First-principles data

Hg₄SeS₃ (Pmn2₁) was studied in r2SCAN+rVV10, where its unit cell volume (16 atoms) equals 422.9 Å³ and its volume per atom equals 26.43 Å³.
Within r²SCAN, orthorhombic PdSi is found to have a unit cell volume (Z = 4) of 118.1 Å³.
Within r2SCAN+rVV10, ScHSe (P-6m2) is found to have a unit cell volume (Z = 1) of 41.28 Å³ and a volume per atom of 13.76 Å³.
Ge3Sb2Se3 (Pm-3m) was studied in r2SCAN+D4, where its unit cell volume (Z = 1) equals 188.1 Å³.
Within PBEsol, HoGa₂ (Fd-3m) is found to have a unit cell volume of 449.0 Å³, a number of atoms in the cell of 24 and a volume per atom of 18.71 Å³.
Within PBEsol, SnGe₂Si₂ (Imm2) is found to have a unit cell volume of 474.5 Å³ and a number of formula units Z of 4.
CdI2-type SnSe₂ was studied in r2SCAN+rVV10, where its unit cell volume (3 atoms) equals 78.99 Å³.
Zn3Sb2 (Pn-3m) was studied in PBE, where its unit cell volume equals 261.4 Å³ and its number of formula units Z equals 2.
Mg₂Si (Fm-3m) was studied in AM05, where its unit cell volume (12 atoms) equals 253.2 Å³.
RuAl₃ (P6₃/mmc) was studied in PBEsol, where its unit cell volume equals 121.5 Å³, its number of atoms in the cell equals 8 and its volume per atom equals 15.18 Å³.
Na2SrCdSb2 (Pmn21) was studied in r²SCAN, where its unit cell volume (12 atoms) equals 353.5 Å³ and its volume per atom equals 29.46 Å³.
chalcopyrite AgFeSe₂ was studied in PBEsol, where its unit cell volume equals 361.8 Å³, its number of atoms in the cell equals 16 and its volume per atom equals 22.61 Å³.
Within r2SCAN+rVV10, RbLa₄Sb₃S₂ (R3m) is found to have a unit cell volume (hexagonal axes, 30 atoms) of 1002 Å³ and a volume per atom of 33.40 Å³.
Cu₂MgSiO₄ (C2/m) was studied in HSE06, where its unit cell volume (Z = 2) equals 163.0 Å³.
Within r²SCAN, Mg₃Be₂CdTe₆ (Cm) is found to have a unit cell volume of 719.1 Å³ and a number of formula units Z of 2.
rutile WO2 (P42/mnm) was studied in LDA, where its unit cell volume (Z = 2) equals 64.47 Å³ and its volume per atom equals 10.74 Å³.
Within r2SCAN+U, Na₃CuFe₂O₆ (C2/m) is found to have a unit cell volume of 250.1 Å³ and a number of formula units Z of 2.
Within r2SCAN+rVV10, PtS₂ (P-3m1) (remark: doubtful: it relaxed to a cell whose proportions differ from the given one's by over 8%) is found to have a unit cell volume of 56.07 Å³ and a number of formula units Z of 1.
Within PET-OMat-S (machine-learned potential), Ta₂TiNb₃W₈Cr₂ (Pm) is found to have a unit cell volume of 259.7 Å³ and a number of formula units Z of 1.
InAlPAs (R3m) was studied in PBEsol+D3(BJ), where its unit cell volume (hexagonal axes) equals 563.2 Å³, its number of atoms in the cell equals 24 and its volume per atom equals 23.47 Å³.
NaCaRhH6 (F-43m) was studied in r²SCAN, where its unit cell volume equals 367.2 Å³ and its number of atoms in the cell equals 36.
Li3ReO4 (I-42m) was studied in SCAN+rVV10, where its unit cell volume (Z = 2) equals 168.2 Å³.
Within Stillinger-Weber (force field), Hg4SSeTe2 (P-42m) is found to have a unit cell volume (8 atoms) of 239.7 Å³.
Within rev-vdW-DF2, NbS2 (C2/m) is found to have a unit cell volume of 113.5 Å³ and a number of formula units Z of 2.
Within SevenNet-0 (machine-learned potential), In₂GaAlS₆ (R3) is found to have a unit cell volume (hexagonal axes) of 615.4 Å³ and a number of formula units Z of 3.
LaYGa2Al2 (P-3m1) was studied in PET-MAD-S 1.6 (machine-learned potential), where its unit cell volume (Z = 1) equals 136.0 Å³.
Cu2NiSn (F-43m) was studied in r2SCAN+rVV10, where its unit cell volume (16 atoms) equals 212.3 Å³.
RbCeAuS₃ (Cmcm) was studied in r2SCAN+rVV10, where its unit cell volume (24 atoms) equals 616.6 Å³.
Within r2SCAN+rVV10, C₁₂H₂₂O₄Pb (P-1) is found to have a unit cell volume of 663.8 Å³ and a number of atoms in the cell of 78.
HfWAs₂ (Pmc2₁) was studied in PBEsol, where its unit cell volume equals 140.9 Å³, its number of formula units Z equals 2 and its volume per atom equals 17.61 Å³.
Mn₂RuPt (Fm-3m) was studied in r²SCAN, where its unit cell volume equals 226.6 Å³, its number of formula units Z equals 4 and its volume per atom equals 14.16 Å³.
Ga₃AlN₄ (P3m1) was studied in GFN1-xTB (tight binding), where its unit cell volume equals 205.2 Å³, its number of formula units Z equals 2 and its volume per atom equals 12.82 Å³.